First-principles data

Task: estimate the HSE06+SOC result for the junction between InAs and In0.375Ga0.625As0.5Sb0.5 grown on InAs(110).
Answer: conduction band lineup (second layer measured from the first layer) 0.344 eV, valence band lineup (first layer measured from the second layer) -0.390 eV, theoretical bandgap of the first layer 0.300 eV and theoretical bandgap of the second layer 0.254 eV